First-principles data

When Pt9Ga3B4 [P-62c, no. 190] is calculated with r2SCAN, the energy above hull is 0.0 meV/atom, the cohesive energy is 5.71 eV/atom, the states at Fermi level is 0.28 per eV per atom, the unenhanced Sommerfeld coefficient is 10.7 mJ/(mol K²), the density is 15.45 g/cm³ and the formation energy with spin-orbit coupling is -0.405 eV/atom.
When AuSn is calculated with r2SCAN, the volume change on forming from the elements is 2.07 %, the heat of formation is -37.20 kJ/mol, the energy above competing phases is -12.40 kJ/mol, the Young's modulus is 65.200 GPa, the bulk modulus is 85.2 GPa and the shear modulus is 23.8 GPa.
When Rb2K3TeO6 [C2/m, no. 12] is calculated with r2SCAN, the energy above hull is 81 meV/atom, the cohesive energy is 3.40 eV/atom, the states at Fermi level is 0.80 per eV per atom, the unenhanced Sommerfeld coefficient is 22.7 mJ/(mol K²), the density is 3.77 g/cm³ and the formation energy with spin-orbit coupling is -1.443 eV/atom.
When Sr2ScAlO6 [Fm-3m, no. 225] is calculated with PBEsol, the lowest optical phonon at the zone centre (negative if imaginary) is 99.47 cm⁻¹, the mean linear thermal expansion coefficient at 300 K is 9.643 10⁻⁶/K, the mean Grüneisen parameter at 300 K is 1.493, the heat capacity at constant pressure at 300 K is 212.0 J/(mol K) and the entropy at 298.15 K is 231.6 J/(mol K).
When SrRu2Ge2 [I4/mmm, no. 139] is calculated with PBEsol+DMFT, the electronic heat capacity coefficient γ is 5.415 mJ/(mol K²).
When Si0.83Sr0.17O0.452N0.918 glass is calculated with r2SCAN+rVV10 (remark: a learned potential made the glass), the vibrational entropy at 300 K is 1.62 k_B per atom and the zero-point energy is 101 meV/atom.
When Sr5AuIn4 [P4/mmm, no. 123] is calculated with r2SCAN, the energy above hull is 43 meV/atom, the cohesive energy is 2.77 eV/atom, the states at Fermi level is 0.56 per eV per atom, the unenhanced Sommerfeld coefficient is 13.3 mJ/(mol K²), the density is 5.65 g/cm³ and the formation energy with spin-orbit coupling is -0.574 eV/atom.
We ran PBEsol+DMFT on Sc3HfZr2Ni6 [C2/m] (+2% biaxial strain in the (001) plane) and found that its electronic heat capacity coefficient γ is 28.69 mJ/(mol K²).
When amorphous Si56Ca32Y12 oxide is calculated with r2SCAN+rVV10 (remark: a learned potential made the glass), the vibrational entropy at 300 K is 2.03 k_B per atom and the zero-point energy is 87.2 meV/atom.
We ran r2SCAN+rVV10, harmonic, at constant volume on PbHo5Te4 [I4/m] and found that its harmonic heat capacity at 298 K by r2SCAN is 244 J/(mol K).
We ran r2SCAN on Ir3PdGa4 [P4/mmm, no. 123] and found that its energy above hull is 58 meV/atom, its cohesive energy is 5.04 eV/atom, its states at Fermi level is 0.39 per eV per atom, its unenhanced Sommerfeld coefficient is 7.36 mJ/(mol K²), its density is 14.25 g/cm³ and its formation energy with spin-orbit coupling is -0.419 eV/atom.
We ran r2SCAN+U+rVV10 on CdI2-type VCl2 [P-3m1, no. 164] and found that its isochoric heat capacity (50 K) is 14.1 J/(mol K), its isochoric heat capacity (100 K) is 39.0 J/(mol K), its isochoric heat capacity (200 K) is 61.8 J/(mol K), its isochoric heat capacity (298 K) is 68.4 J/(mol K), its isochoric heat capacity (600 K) is 73.2 J/(mol K) and its isochoric heat capacity (1000 K) is 74.1 J/(mol K). Experiment gives it a heat capacity of 72.23 J/(mol K) (298 K).
We ran r2SCAN on MoFe6Al5 [Immm] and found that its energy above hull is 116 meV/atom, its cohesive energy is 4.44 eV/atom, its states at Fermi level is 0.56 per eV per atom, its unenhanced Sommerfeld coefficient is 16.0 mJ/(mol K²) and its density is 6.18 g/cm³.
We ran PBEsol+DMFT at 600 K with a fixed double counting on Dy4CoAl [F-43m] (remark: 4f levels left out) and found that its magnetic ions' share of the states at the poorer edge of the gap by DMFT, taken as 0 if there is no gap or a wide band sets it is 0.00 % and its electronic heat capacity coefficient by DMFT is 10.92 mJ/(mol K²).
When 2H-VTe2 [P63/mmc] is calculated with PBEsol+DMFT, the electronic heat capacity coefficient γ is 22.095 mJ/(mol K²).
We ran r2SCAN on Ba2AgO2F2 [I4/mmm, no. 139] and found that its energy above hull is 10 meV/atom, its cohesive energy is 4.76 eV/atom, its states at Fermi level is 0.08 per eV per atom, its unenhanced Sommerfeld coefficient is 1.40 mJ/(mol K²) and its density is 5.97 g/cm³.